Simulation summary

Formula	Symmetry	Method	Remark	Result
MoSi2-type Ti2Pd	No. 139	r²SCAN	-	cell volume V (6 atoms) 95.58 Å³
Ba4N4ClF	No. 5	r²SCAN	-	cell volume V 442.2 Å³; number of atoms in the cell 20
KDySiSe4	P21	r2SCAN+rVV10	-	cell volume V (Z = 2) 381.8 Å³; volume per atom 27.27 Å³
InGaS2	No. 140	GGA-PBEsol	-	cell volume V 355.8 Å³; number of atoms in the cell 16
La2BiSbO4Te2	No. 38	GGA-PBEsol	-	cell volume V 402.5 Å³; number of atoms in the cell 20
Ag2Cu2Sn	No. 107	HSE	-	cell volume V 168.8 Å³; number of atoms in the cell 10; volume per atom 16.88 Å³
Y2Sc2Sn2N	No. 139	r²SCAN	-	cell volume V (Z = 2) 311.7 Å³
Nb2CP MAX phase	-	GGA-PBEsol	-	cell volume V 106.6 Å³; number of formula units Z 2
Rb2KTlI4	No. 10	N12	-	cell volume V 381.7 Å³; number of formula units Z 1; volume per atom 47.71 Å³
Nb7Ge	F4132	r²SCAN	-	cell volume V 1130 Å³; number of atoms in the cell 64; volume per atom 17.66 Å³
SbSiSe3	No. 148	rev-vdW-DF2	-	cell volume V (hexagonal axes) 792.9 Å³; number of formula units Z 6; volume per atom 26.43 Å³
DyLuZn2Ga2	No. 156	r²SCAN	-	cell volume V (6 atoms) 115.3 Å³
rock-salt BaTe	Fm-3m	r²SCAN	-	cell volume V 352.4 Å³; number of atoms in the cell 8
Cs2Li4BiAs	No. 25	r2SCAN+rVV10	-	cell volume V 237.0 Å³; number of formula units Z 1
HgAl4P4Te	No. 160	MS0	-	cell volume V (hexagonal axes) 682.1 Å³; number of atoms in the cell 30; volume per atom 22.74 Å³
SrPd4In	No. 216	rev-vdW-DF2	-	cell volume V (24 atoms) 452.3 Å³
Ag4Bi2O5	No. 52	r2SCAN+rVV10	-	cell volume V (Z = 4) 702.2 Å³
HfSeS	No. 164	r2SCAN+rVV10	-	cell volume V 142.6 Å³; number of formula units Z 2; volume per atom 23.76 Å³
Ba2Sb2Te5	No. 139	r²SCAN	-	cell volume V (Z = 2) 639.7 Å³
HfMoCN	No. 156	MACE-MPA-0 (machine-learned potential)	-	cell volume V (Z = 1) 45.88 Å³
VCr3N4	No. 47	PET-OMat-S (machine-learned potential)	not the ground state	cell volume V 70.07 Å³; number of formula units Z 1; volume per atom 8.758 Å³
Mn2FeCoC4	No. 82	MACE-MPA-0 (machine-learned potential)	-	cell volume V (16 atoms) 147.8 Å³; volume per atom 9.235 Å³
SbCl2F	No. 40	r2SCAN+D4	-	cell volume V (Z = 4) 418.9 Å³
C10H10ClNO3	No. 2	r2SCAN+rVV10	-	cell volume V 479.5 Å³; number of formula units Z 2